Calculated properties

| Compound | Space group | Theory | Result |
|---|---|---|---|
| MnNbPt2 | #123 | MS-B86bl | volume of the unit cell 59.40 Å³; number of atoms in the cell 4 |
| SrCu2Sb2 | P4/nmm | PBEsol | volume of the unit cell 218.2 Å³; number of atoms in the cell 10 |
| α-ThSi2-type CaSi2 | - | r2SCAN | volume of the unit cell (12 atoms) 244.1 Å³ |
| Mg3Sc2 | R-3m | TM | volume of the unit cell (hexagonal axes, 15 atoms) 347.5 Å³ |
| Na4Cl3F | #221 | optB88-vdW | volume of the unit cell 163.1 Å³; number of formula units Z 1 |
| CuReF6 | #2 | r2SCAN | volume of the unit cell 101.8 Å³; number of formula units Z 1; volume per atom 12.73 Å³ |
| zinc blende AlAs | - | PBE | volume of the unit cell (Z = 4) 188.0 Å³; volume per atom 23.50 Å³ |
| TaW3S4Se4 | #156 | PBE+D3(BJ) | volume of the unit cell 227.3 Å³; number of formula units Z 1 |
| TaPd8 | I4/mmm | HSE06 | volume of the unit cell 270.3 Å³; number of atoms in the cell 18 |
| Al3GaGeSb2Te | #8 | PBEsol | volume of the unit cell 444.7 Å³; number of formula units Z 2 |
| ZnAlPTe | #160 | OFR2 | volume of the unit cell (hexagonal axes, Z = 3) 284.6 Å³; volume per atom 23.71 Å³ |
| LaNiSi | #109 | LDA | volume of the unit cell 230.6 Å³; number of atoms in the cell 12; volume per atom 19.22 Å³ |
| GaB2P3 | #119 | PBE | volume of the unit cell (Z = 2) 173.4 Å³; volume per atom 14.45 Å³ |
| YSF | #62 | HSE06 | volume of the unit cell (Z = 4) 231.1 Å³ |
| Pd2CuAg7 | #6 | r2SCAN | volume of the unit cell 162.0 Å³; number of atoms in the cell 10; volume per atom 16.20 Å³ |
| Mg7Sn | #187 | r2SCAN | volume of the unit cell 180.3 Å³; number of atoms in the cell 8; volume per atom 22.54 Å³ |
| YMo2N3 | #189 | r2SCAN | volume of the unit cell 178.1 Å³; number of formula units Z 2; volume per atom 14.84 Å³ |
| KH2PO4 | #8 | r²SCAN0 | volume of the unit cell 201.9 Å³; number of atoms in the cell 16 |
| ScAl3Se6 | #163 | r2SCAN | volume of the unit cell (Z = 2) 662.0 Å³ |
| Rb3GePSe7 | P-1 | r²SCAN+rVV10 | volume of the unit cell 757.7 Å³; number of formula units Z 2 |
| TiNi6Cu | P4/mmm | r2SCAN | volume of the unit cell 88.48 Å³; number of atoms in the cell 8; volume per atom 11.06 Å³ |
| MgCuP | #216 | MACE-MPA-0+D3(BJ) (machine-learned potential) | volume of the unit cell 184.8 Å³; number of formula units Z 4 |
| MgPd4Ag | #65 | r2SCAN | volume of the unit cell (12 atoms) 185.3 Å³; volume per atom 15.44 Å³ |
| TaSbO4 | Pnna | r2SCAN | volume of the unit cell 328.6 Å³; number of formula units Z 4 |
| NbCo2B4 | Immm | TM | volume of the unit cell (Z = 2) 116.3 Å³ |
| SmAuO3 | Pm-3m | PBEsol | volume of the unit cell 66.72 Å³; number of atoms in the cell 5 |
| GeTiO4 | #65 | PBE | volume of the unit cell 123.0 Å³; number of atoms in the cell 12 |
| Al3In2GaSe6 | Cm | rev-vdW-DF2 | volume of the unit cell (Z = 2) 636.9 Å³ |
| CaHg3Cd8S12 | #1 | HSEsol | volume of the unit cell (24 atoms) 603.1 Å³ |
| ZnGeO2 | #129 | LDA | volume of the unit cell 101.4 Å³; number of atoms in the cell 8 |
| FeB-type YPt | - | revTPSS | volume of the unit cell (Z = 4) 173.5 Å³ |
| BaZnS2 | #15 | r²SCAN+rVV10 | volume of the unit cell (16 atoms) 394.1 Å³ |